Computed values

Bi2Se3 (0001) (R-3m) deposited on Ge (111) (Fd-3m) / r²SCAN+rVV10 / shortest interfacial contact distance 2.54 Å
Hf2Pd3Cu2 (C2/m) / DFT-r2SCAN / reflectance at 450 nm 47 % / reflectance at 550 nm 48 % / reflectance at 633 nm 52 % / reflectance at 650 nm 52 %
C14H8CuF4N4O4 (P-1) / r²SCAN+rVV10 / net spin moment 0.03 μ_B/atom
CoPt2Ni6 (C2/m) / EAM (force field) / V/N 11.4 Å³ per atom
Sn2SeTe (Cm), +1% uniaxial strain along [100] / MS0 (remark: doubtful: the gap is so narrow that the bands may be inverted) / hole effective mass mh* harmonically averaged over directions 0.158 m₀
Ag (111) (Fm-3m) deposited on Ta3N5 (001) (Cmcm) / r²SCAN+rVV10 / shortest interfacial contact distance 2.25 Å / interface dipole barrier 0.667 eV
YS2 (C2/m), electrons / r²SCAN with spin–orbit coupling / Seebeck coefficient α for a doping density of 1e+18/cm³ at 900 K -637 μV K⁻¹ / Seebeck coefficient α for a doping density of 1e+19/cm³ at 900 K -440 μV K⁻¹ / Seebeck coefficient α for a doping density of 1e+20/cm³ at 900 K -262 μV K⁻¹ / Seebeck coefficient α for a doping density of 1e+21/cm³ at 900 K -146 μV K⁻¹
orthorhombic Ba2SiO4 (Pnma), K incorporated on the Ba sublattice, site 4c at 0.34 0.25 0.92 / r²SCAN with HSE06 band edges (remark: further charges may be stable) / number of unpaired spins in charge state 0 1 / number of unpaired spins in charge state -1 0.00